DFT results

## RuCu2Zn5 (space group I4/mmm)
DFT-r2SCAN results
interband imaginary permittivity ε″ at 0.5 eV: 72
interband imaginary permittivity ε″ at 0.75 eV: 35
interband imaginary permittivity ε″ at 1 eV: 28
interband imaginary permittivity ε″ at 1.25 eV: 24
interband imaginary permittivity ε″ at 1.5 eV: 18
interband imaginary permittivity ε″ at 2 eV: 18

## tetragonal Al3 Au1 Ba2 Zn4 (space group No. 115)
DFT-r2SCAN results
n(Al 3p) per atom summed over filled states: 3.2
centre of gravity of the occupied Al 3p states with respect to the Fermi energy: -2.07 eV

## monoclinic C1 Mn2 Si2 Th2 (space group No. 12)
DFT-r2SCAN results
density of states at the Fermi level: 0.57 per eV per atom

## Rb2LiVS4 (space group Fddd)
r2SCAN+rVV10 results
conduction-band effective mass: 1.80 m_0

## Ca4Ga3Sn (space group Pmm2)
DFT-r2SCAN results
stiffness matrix element C44: 22.6 GPa
stiffness matrix element C55: 30.1 GPa
stiffness matrix element C66: 37.0 GPa

## tetragonal Al12 Ga1 Zn3 (space group No. 123)
DFT-r2SCAN results
n(Al 3p) per atom summed over filled states: 2.2
centre of gravity of the occupied Al 3p states with respect to the Fermi energy: -4.59 eV

## beta-VTeO₄
DFT-r2SCAN results
lowest optical phonon frequency: 56 1/cm

## Ba2(HF2)(PF6)F2 (space group P-1)
DFT-r2SCAN results
E_form: -3.3 eV per atom